First-principles data

1. Pt6AuSb (space group Fm-3m): rev-vdW-DF2 density 18.94 g/cm³, energy above competing phases 35 meV/atom, states at Fermi level 0.87 per eV per atom
2. CsNa3Ga4Sb16 (space group P2_1/m): r2SCAN+rVV10 density 5.33 g/cm³, energy above competing phases 7 meV/atom, cohesive energy 2.78 eV/atom
3. Ti6Sn2O (space group I4/mmm): DFT-r2SCAN (remark: elastically unstable) density 6.16 g/cm³
4. Gd3Te2Se (space group P-3m1): DFT-PBEsol (remark: not the ground state) density 8.181 g/cm³, mean distance to the nearest neighbour 2.977 Å, lattice constant a 4.240 Å, lattice constant c 10.50 Å, mean distance from the Gd site to its 6 nearest neighbours 3.012 Å
5. NaFe3Pt2O9 (space group P6_3/mcm): r2SCAN+U density 7.23 g/cm³, energy above competing phases 46 meV/atom
6. non-crystalline Al0.69Zr0.16Ti0.1Hf0.05O1.66: r2SCAN+rVV10 (remark: a learned potential made the glass) density 4.134 g/cm³, Young's modulus 158.034 GPa, mean coordination of the cations 5.106, mean bond length 1.911 Å, formation energy -3.334 eV/atom
7. Hf3SiO8 (space group I-42m): DFT-r2SCAN density 9.07 g/cm³, energy above competing phases 58 meV/atom, cohesive energy 7.44 eV/atom
8. hexagonal U3O8: DFT-PBEsol density 8.564 g/cm³, mean distance to the nearest neighbour 2.105 Å, lattice constant a 6.761 Å, lattice constant c 4.124 Å, shortest distance from U to another atom 2.063 Å; vs experimental value: U3O8 (α, Amm2): density = 8.3 g/cm³ (theoretical density)
9. La2O2Te (space group I4/mmm): DFT-r2SCAN density 6.47 g/cm³, energy above competing phases -219 meV/atom, cohesive energy 6.46 eV/atom
10. ZnMoF5 (space group C2/c): r2SCAN+U (remark: elastically unstable) density 4.44 g/cm³
11. monoclinic CeTaO4 (space group P21/c): DFT-r2SCAN density 7.93 g/cm³, energy above competing phases -46 meV/atom, cohesive energy 7.37 eV/atom
12. BaSr2CaMg4Co4Ge8 (space group I4/mmm): DFT-r2SCAN density 5.186 g/cm³, mean distance to the nearest neighbour 2.514 Å, lattice constant a 6.527 Å, lattice constant c 19.04 Å, mean distance from the Ge site to its 2 nearest neighbours 2.318 Å
13. Cu5Ti5Ta4NbO25 (space group C2/m): DFT-r2SCAN density 5.13 g/cm³, energy above competing phases 40 meV/atom, cohesive energy 6.44 eV/atom
14. non-crystalline silicon aluminum boron oxynitride (Si0.64Al0.29B0.07O0.576N0.829): r2SCAN+rVV10 (remark: a learned potential made the glass) density 2.860 g/cm³, Young's modulus 171.321 GPa, mean coordination of the cations 3.968, mean bond length 1.735 Å, formation energy -1.807 eV/atom
15. Sc2SnSiSe6 (space group P-1): r2SCAN+rVV10 density 4.39 g/cm³, energy above competing phases 72 meV/atom, cohesive energy 4.45 eV/atom
16. NiNb2N4 (space group P-1): DFT-r2SCAN density 6.06 g/cm³, energy above competing phases 94 meV/atom, cohesive energy 5.97 eV/atom